DFT results

a learned potential gives Ge35Sb20Te45 glass (at.%) a specific mass of 5.636 g/cm^3, a number of atoms per unit volume of 31.663 atoms/nm³ and an average CN of 3.178.
r²SCAN predicts that Ca2CdP2 (Cmc21, orthorhombic) has an electron Fröhlich coupling constant of 0.899, an electron polaron binding energy of 33 meV, an electron-polaron mass m_pol of 0.54 m₀, a dimensionless Fröhlich hole–phonon coupling constant of 0.845, a polaron binding energy for holes of 31 meV and a polaronic hole mass of 0.51 m₀.
GGA-PBEsol gives TiNb3Ga2 (Cmmm, orthorhombic) an electronic density of states near the Fermi level (within about 0.2 eV) of 0.757 states/eV per atom, a G_VRH of 59.51 GPa, a Young's modulus E in the Hill approximation of 158.7 GPa, a Hill-averaged Poisson ratio of 0.334, a polycrystalline longitudinal elastic wave velocity vl of 5.480 km/s and a polycrystalline transverse sound velocity of 2.737 km/s.
r²SCAN predicts that Ti6CN (P-31c) has a SC gap of 1.6 meV, a relative variation of the superconducting energy gap Δ of 18 %, a London magnetic penetration depth of 150 nm, a ξ of 9.8 nm, a γ (with electron-phonon mass enhancement) of 30 mJ/(K² mol of formula units) and a density of states at the Fermi level for both spins of 0.86 per eV per atom.